Compound  Space group  System  Theory  Remark  Result
Sr2MgGe2O7 melilite  -  -  r²SCAN  -  average Sr Bader charge 1.67 e; average Mg Bader charge 1.75 e; average Ge Bader charge 2.40 e; average O Bader charge -1.41 e
Na2MgSiO4  Pc  at 600 K  r²SCAN  -  phonon frequency below which 50% of the heat is carried 65 cm^-1; phonon frequency below which 90% of the heat is carried 178 cm^-1
cubic zirconium dodecaboride (111)/cubic Ti3AlN (111) stack  -  -  r²SCAN+rVV10  -  shortest nearest-neighbor distance across the interface 2.27 Å
bismuth diselenide  #12  -  r²SCAN+rVV10  -  Bi 6s orbital occupancy per atom 1.9; centroid of the occupied Bi 6s PDOS (E_VBM = 0) -10.56 eV; Bi 6p orbital occupancy per atom 2.3; Se 4p orbital occupancy per atom 4.4; centroid of the occupied Se 4p PDOS (E_VBM = 0) -2.70 eV
K2YP2S7  #5  -  r²SCAN+rVV10  -  formation energy from the elements -1.20 eV atom⁻¹
CdSb2PbO6  #146  -  HSE06  -  computed bandgap 2.32 eV
CaPt2GeSi  #129  -  rVV10  -  computed bandgap 0.00 eV
Sr4O3F2  #12  -  r²SCAN  -  frequency of the strongest IR mode 243 cm^-1; band strength A of the most intense IR absorption 1072 km/mol; combined IR intensity of all vibrational modes 3929 km/mol; highest polar LO phonon frequency 471 cm^-1
LaMoO4  #15  -  PBEsol+U  -  highest polar LO phonon frequency 795 cm^-1
C17H12I2N2O2  C2  -  r²SCAN+rVV10  -  formation energy from the elements -0.05 eV atom⁻¹
LaMg5Ga2(011) surface  #38  -  r²SCAN+rVV10  -  surface formation energy 0.82 J/m²
BeB12C2  R-3m  -  r²SCAN  -  convex hull distance ΔE_hull 97 meV atom⁻¹; cohesive energy 6.28 eV atom⁻¹; density ρ 2.43 g/cm3
In2Hf3S6  C2/m  -  r²SCAN  -  principal EFG component Vzz at the In site -21.2 ×10²¹ V/m²; EFG asymmetry (In) 0.20; modulus of the indium nuclear quadrupole coupling e²Qq/h 396 MHz; highest ν_NQR(In) 65.7 MHz
Ca2FeTa2O8  #15  -  r²SCAN+U  -  convex hull distance ΔE_hull 95 meV atom⁻¹; density ρ 6.42 g/cm3; energy of formation including the spin-orbit interaction -3.020 eV atom⁻¹
NbTiSb  #129  -  PBEsol  -  formation energy from the elements -0.29 eV atom⁻¹
KTe  Pbam  -2.4% biaxial strain in the (001) plane  SOGGA11  doubtful  one-third of the trace of the high-frequency dielectric tensor 8.085; direction-averaged n(0) 2.844
Ta4NbW3  #47  -  r²SCAN  -  average volume per atom 17.1 Å³ per atom
potassium enneahydridorhenate  #189  electrons as charge carriers  HSE06+SOC  -  Seebeck coefficient at room temperature and a carrier concentration of 1e+18 cm⁻³ -767 μV/K; Seebeck coefficient at room temperature and a carrier concentration of 1e+19 cm⁻³ -569 μV/K; Seebeck coefficient at room temperature and a carrier concentration of 1e+20 cm⁻³ -370 μV/K; Seebeck coefficient at room temperature and a carrier concentration of 1e+21 cm⁻³ -168 μV/K
SrNi2GeN  #63  -  r²SCAN  -  plasma frequency 2.96 eV; vF,rms 3.16 ×10⁵ m/s; product of resistivity and mean free path 20.9 ×10⁻¹⁶ Ω m²; minimum plasma frequency 2.50 eV; Drude plasma energy (maximum over directions) 3.33 eV; ρλ product along the best axis 18.1 ×10⁻¹⁶ Ω m²
Cs2CuMnCl6  P4/nmm  -  r²SCAN+U+rVV10  -  300 K effective density of valence-band states NV 4.1e+19 cm^-3; ΔE to next VB (same spin) 0.42 eV; magnitude of the VBM offset between spin channels 0.76 eV
Y2MgNi2  #65  -  r²SCAN  -  principal EFG component Vzz at the Ni site 4.43 ×10²¹ V/m²; EFG asymmetry (Ni) 0.50; modulus of the nickel nuclear quadrupole coupling e²Qq/h 17.3 MHz; highest ν_NQR(Ni) 9.02 MHz
Na(H2)(SH)  #26  -  r²SCAN+rVV10  -  c-axis hole effective mass 0.96 m0; hole effective mass along a 1.1 m0
zinc dihydroxide  #19  -  HSE06  -  computed smallest direct gap 4.91 eV; computed Eg^SOC 4.91 eV
Ir2Cd3  #164  -  PET-OMat-S (machine-learned potential)  -  lowest optical-branch frequency at the BZ center (negative for an imaginary mode) 61.89 cm^-1
Mg2Ge3O8(110) surface  #12  outermost layer O, subsurface O and Mg, from the bulk band edges  HSE06  -  surface ionisation energy 8.83 eV
Ba4As2BrCl  #10  -  r²SCAN+rVV10  -  me* at 2° from the ab-plane normal 0.45 m0; effective mass of electrons along the crystallographic b axis 0.47 m0; effective electron mass at 2° to the a direction 0.48 m0
Ti2NbCN2  #107  -  r²SCAN  -  average volume per atom 10.2 Å³ per atom
Sr3Sn2As4  #15  -  r²SCAN+rVV10  -  convex hull distance ΔE_hull 112 meV atom⁻¹; cohesive energy 3.65 eV atom⁻¹; density ρ 4.86 g/cm3; energy of formation including the spin-orbit interaction -0.875 eV atom⁻¹
La4AuAsS2  #10  -  r²SCAN+rVV10  -  Re εr at 633 nm wavelength 0.01; imaginary permittivity ε″ at 633 nm 3.9
ZnHfMoO6  Pbcn  -  r²SCAN  -  density ρ 7.03 g/cm3; decomposition energy (negative if stable) 65 meV atom⁻¹; cohesive energy 5.91 eV atom⁻¹
Sc5In2Sb  I4/mcm  -  r²SCAN  -  N(EF) 0.73 per eV per atom
anhydrite (anhydrous calcium sulfate)  #63  uniaxial strain ε = +0.8% along [100]  r²SCAN  -  computed minimum direct energy gap 7.391 eV